Computed values

According to r2SCAN+rVV10, monoclinic Sr3CdBr6Cl2 (C2/m) has a mean atomic volume of 34 Å³ per atom.

According to r2SCAN+U and PBEsol+U, inverse spinel NiGa2O4 (P4122) has a high-frequency relative permittivity of 4.44, a phonon contribution to the static permittivity of 5.78, an index of refraction of 2.11, a birefringence magnitude of 0.001, a normal-incidence reflectance below the band gap of 0.127 and an optical polarizability of 9.00 Å³ per formula unit.

At the r2SCAN level, tetragonal La2AgZn4Si3 (P-4m2) shows a plasma frequency of 2.82 eV, an rms electron group velocity at E_F of 4.74 ×10⁵ m/s, a ρ_0λ product of 34.2 ×10⁻¹⁶ Ω m², a smallest principal plasma frequency of 1.41 eV, a maximum Drude plasma frequency of 3.30 eV and a resistivity scaling figure of merit ρλ for the best axis of 26.3 ×10⁻¹⁶ Ω m².

At the r2SCAN level, orthorhombic SrYAgSe3 (Cmcm) shows a lowest zone-center optical phonon frequency (negative if imaginary) of 40.80 cm⁻¹.